Calculated properties

C11b Ge2Mo was studied in r²SCAN, where its phonon-limited resistivity at 300 K equals 27.0 μΩ cm. Experimentally, Ge2Mo (phase not stated) has a resistivity of 153 μΩ cm.
Within r2SCAN+rVV10 with HSE06 band edges, CaMg2Sb2(0001) on K3Bi(0001) is found to have a conduction offset (film less substrate) of 0.68 eV.
BiO6RuSr2 (space group P21/c, No. 14) was studied in r²SCAN, where its Curie Weiss temperature equals -150 K.
Within r²SCAN, Ba2Ag4Ga3Al (space group P-4m2) is found to have an electrons per atom (filled shells, Ba 5p) of 6.0, a band centre from the Fermi level (filled shells, Ba 5p) of -13.54 eV, an electrons per atom (filled shells, Ag 4d) of 9.8, a band centre from the Fermi level (filled shells, Ag 4d) of -5.15 eV, an electrons per atom (filled shells, Ga 4s) of 1.5 and a band centre from the Fermi level (filled shells, Ga 4s) of -6.04 eV.
NaCuPuS3 (space group Cmcm) was studied in r2SCAN shifted to the HSE06 gap, where its calculated onset above band gap equals 0.36 eV, its onset of direct absorption at 10 per μm equals 1.68 eV, its direct absorption at 589 nm equals 34 per μm and its efficiency of an ideal solar cell 0.5 μm thick by direct absorption equals 22.5 %.
Within r²SCAN, RhPtZn4Ge2 (space group P-6m2) (remark: metallic, and in good metals electrons carry most of the heat) is found to have a bulk over shear modulus of 3.05, a longitudinal sound speed of 4.51 km/s, a transverse sound speed of 2.15 km/s, a mean sound speed of 2.42 km/s, a Debye temperature of 289 K and a minimum lattice thermal conductivity of 0.79 W/(m K).
N-type carriers in Cu2HgSeSiTe3 (space group Cm, No. 8) was studied in r2SCAN + SOC (remark: The undoped crystal's own electrons and holes change the coefficient by 10 μV/K or more up to 10¹⁸ per cm³ at 300 K, up to 10¹⁹ at 600 K and up to 10¹⁹ at 900 K, and the second set's often at heavier doping and lower temperature too. Those values hang on the gap, and on giving electrons and holes the same relaxation time. r2SCAN usually makes a gap too narrow. HSE06 gives these bands a gap of 0.59 eV), where its Seebeck coefficient at 300 K (doping 1e+18 per cm³) equals -144 μV/K, its Seebeck coefficient at 300 K (doping 1e+19 per cm³) equals -107 μV/K and its Seebeck coefficient at 300 K (doping 1e+20 per cm³) equals -41 μV/K.
Within r²SCAN, CdCu2GeO4 (space group P2/m, No. 10) is found to have a calculated Kane energy of the transition across the least direct gap of 0.00 eV.
CrMn7O8 (space group P42/mmc, No. 131) was studied in r2SCAN+U, where its calculated least direct gap equals 1.38 eV.
Ga3Ru (space group P42/mnm, No. 136) was studied in r²SCAN, where its rms displacement along one axis at 0 K (Ru) equals 0.031 Å and its rms displacement along one axis at 0 K (Ga) equals 0.044 Å.
Within r²SCAN, GaIr4La2Sn3 (space group P-4m2, No. 115) is found to have a plasma frequency of 3.52 eV, a rms Fermi velocity of 3.91 ×10⁵ m/s, a resistivity times mean free path of 17.0 ×10⁻¹⁶ Ω m², a lowest plasma frequency of 2.49 eV, a highest plasma frequency of 3.94 eV and a resistivity times mean free path along best axis of 14.0 ×10⁻¹⁶ Ω m².
ZnSnAsP (space group I212121) was studied in HSE06 + SOC, where its undoped conductivity over relaxation time (a, 600 K) equals 4.8e-05 ×10¹⁸ per Ω m s, its undoped conductivity over relaxation time (a, 900 K) equals 0.0038 ×10¹⁸ per Ω m s, its undoped conductivity over relaxation time (b, 600 K) equals 4.9e-05 ×10¹⁸ per Ω m s, its undoped conductivity over relaxation time (b, 900 K) equals 0.0038 ×10¹⁸ per Ω m s, its undoped conductivity over relaxation time (c, 600 K) equals 4.5e-05 ×10¹⁸ per Ω m s and its undoped conductivity over relaxation time (c, 900 K) equals 0.0035 ×10¹⁸ per Ω m s.